At the DFT-r2SCAN level, NaBa2BO3F2 (P-42_1m, no. 113) shows a cell volume of 271.1 Å³, a number of formula units Z of 2 and a volume per atom of 15.06 Å³.
According to DFT-PBEsol, LiC (Immm, no. 71) has a unit cell volume (Z = 4) of 92.58 Å³.
According to PET-MAD-S 1.6 (machine-learned potential), PtCaF (R-3m, no. 166) has a unit cell volume (hexagonal axes) of 342.5 Å³ and a number of formula units Z of 6.
According to MACE-MPA-0 (a learned potential that was trained on PBE), at its own relaxed structure and not DFT's, CrB-type yttrium monosilicide (Cmcm, no. 63) has a unit cell volume of 173.8 Å³ and a number of formula units Z of 4.
At the DFT-r2SCAN level, Al2Ba3 (Cmmm, no. 65) shows a volume of the conventional unit cell of 435.9 Å³ and a number of atoms in the cell of 10.
According to DFT-PBE, Ni4Ca3Ge4 (I-43m, no. 217) has a unit cell volume of 396.4 Å³, a number of formula units Z of 2 and a volume per atom of 18.02 Å³.
According to DFT-r2SCAN, D03 CoFe3 (Fm-3m, no. 225) has a unit cell volume of 182.9 Å³ and a number of atoms in the cell of 16.
According to DFT-r2SCAN, NiReVTi3O (I4_1md, no. 109) has a cell volume V (Z = 8) of 735.3 Å³ and a volume per atom of 13.13 Å³.